Crystal & Symmetry & Case & Method & Remark & Result \\
\hline
Li3SbS3 & R-3 & Mg substituting for Sb, 1 in 4 & r2SCAN+D3(BJ) & - & net spin magnetisation per cell 1 μB; largest single-site spin moment (m_max) 0.154 μB \\
ordered BeGe0.5Si0.5N2 & I-4 & - & derived from a search for surface states (r2SCAN) & may differ on a face or cut of like energy & surface-to-bulk band gap ratio (semilocal DFT) 62 % \\
thallium copper iron fluoride TlCuFeF6 & C2 & - & r2SCAN+U & - & magnitude of the Cu spin magnetic moment with spin-orbit coupling 0.80 μB; magnitude of the Fe spin magnetic moment with spin-orbit coupling 4.04 μB \\
AgTeF6 & Fm-3m & - & LDA+SOC & - & average DOS within approximately ±0.2 eV of the Fermi level 0.166 states/eV per atom \\
potassium barium molybdenum oxide K2BaMo2O8 & R-3m & - & r2SCAN shifted to the HSE06 gap & - & static index of refraction (electronic only) 1.84; high-frequency dielectric constant 3.40; n(589 nm) 1.88; optical birefringence (λ → ∞) 0.010; optical birefringence at 589 nm 0.012; Abbe number Vd 36 \\
ordered Sr0.5Ca1.5Ga & Pmc2_1 & - & r2SCAN meta-GGA & - & Vzz at the Sr nucleus 3.17 ×10²¹ V/m²; EFG asymmetry parameter η at the Sr site 0.10; magnitude of the Sr quadrupole coupling constant 23.4 MHz; highest NQR transition frequency for Sr 3.89 MHz \\
UCu2P2O10 & C2/m & - & DFT (PBEsol) & - & minimum first-shell distance around O 1.520 Å; largest O–ligand distance in the first coordination shell 1.812 Å \\
intermetallic VRuPd & Cmc2_1 & - & r2SCAN meta-GGA & - & Drude plasma energy ħΩ_p 4.53 eV; Fermi velocity vF (rms) 4.08 ×10⁵ m/s; ρ0λ product 10.5 ×10⁻¹⁶ Ω m²; minimum plasma frequency 3.43 eV; ħω_p (max) 5.10 eV; ρ0λ along the best axis 8.35 ×10⁻¹⁶ Ω m² \\
magnesium iridium oxide Mg3IrO6 & R-3 & - & r2SCAN meta-GGA & - & Vzz at the Mg nucleus -1.20 ×10²¹ V/m²; EFG asymmetry parameter η at the Mg site 0.90; magnitude of the Mg quadrupole coupling constant 5.78 MHz; highest NQR transition frequency for Mg 1.55 MHz \\
magnesium zirconium phosphide MgZr3P4 & Pm-3m & - & isotropic Eliashberg theory in r2SCAN & - & isotropic Eliashberg Tc (r2SCAN) 1.4 K \\
hafnium titanium palladium antimonide Hf2TiPd4Sb4 & I-42m & - & r2SCAN meta-GGA & - & band gap pressure coefficient 10.5 meV/GPa; calculated volume deformation potential of the band gap aV -1.21 eV; calculated change in the smallest direct energy gap per unit volumetric strain -1.18 eV; K 116 GPa \\
ZnSeO3 (zinc selenite) & Pbca & T/K = 600 & r2SCAN meta-GGA & - & Λ_median of heat-carrying phonons 7.5 nm; median vg (heat carriers) 2.0 km s⁻¹; median phonon lifetime (heat-carrying modes) 3.4 ps \\
YNi(SO4)(OH)3 & Pnma & - & r2SCAN+U & - & T_ord (mean field) 28 K; Weiss constant θ -27 K \\
intermetallic Ti2W2AgCu5 & P4mm & - & WC & - & average DOS within approximately ±0.2 eV of the Fermi level 0.548 states/eV per atom; spin polarization near the Fermi level -1.69 %; largest single-site spin moment (m_max) 0.217 μB \\
thallium lead niobium sulfide Tl3Pb2NbS6 & C2/m & - & HSE06 hybrid DFT & - & calculated lowest direct bandgap 1.16 eV; calculated band gap in the presence of spin-orbit coupling 1.08 eV; calculated SOC-corrected minimum direct gap 1.12 eV \\
intermetallic ZrRuAl3 & Pm-3m & - & r2SCAN meta-GGA & - & volume per atom 16.3 Å³/atom \\